First-principles data

Calculations on Fe3Co3Sn2 (Pmmm, #47) with DFT (r2SCAN) yield a unit cell volume of 107.6 Å³ and a number of atoms in the cell of 8.
Calculations on La2ScAlO6 (P2_1/c, #14) with DFT (r2SCAN) yield a unit cell volume (20 atoms) of 241.8 Å³.
Calculations on MgZrIrGa (F-43m, #216) with hybrid DFT (HSE06) yield a unit cell volume of 261.2 Å³ and a number of formula units Z of 4.
Calculations on CeY3N4 (Cmmm) with DFT (r2SCAN) yield a unit cell volume of 241.3 Å³ and a number of formula units Z of 2.